Calculated properties

r²SCAN+U gives SrYMgFeO6 (Pc, monoclinic) a M_tot of 0.00 μB per formula unit.
revPBE predicts that Cs2TlMnF6 (Fm-3m, cubic) has a M_tot of 4.0 μB per formula unit.
DFT (r2SCAN) predicts that Rb2FeO2 (I4/mmm, tetragonal) (remark: the magnetic order is undecided) has a M_tot of 0.00 μB per formula unit.
DFT (r2SCAN) predicts that FeCoB (Ima2, orthorhombic) has a M_tot of 3.70 μB per formula unit.
DFT (r2SCAN) predicts that cubic potassium manganese trifluoride has a M_tot of 0.00 μB per formula unit.
DFT-PBEsol gives BaSrFe2C6 (Fm-3m, cubic) (remark: another spin order may be lower) a M_tot of 4.64 μB per formula unit.
DFT (r2SCAN) predicts that ZnAl3HfN5 (P3m1, trigonal) has a M_tot of 0.00 μB per formula unit.
OFR2 predicts that Os2Be2Al (P4/mbm) has a M_tot of 0.00 μB per formula unit.
r²SCAN+U gives Cd2UF8 (I-42m, tetragonal) (remark: the magnetic order is undecided) a M_tot of 2.00 μB per formula unit.
DFT (r2SCAN) gives U3B2C3 (Cmmm, orthorhombic) a M_tot of 0.00 μB per formula unit.
hybrid DFT (HSE06) gives SrBe3O4 (P-62c, hexagonal) a M_tot of 0.00 μB per formula unit.
PBE0 predicts that Cs3Pb4CuF12 (P2/m, monoclinic) has a M_tot of 0.00 μB per formula unit.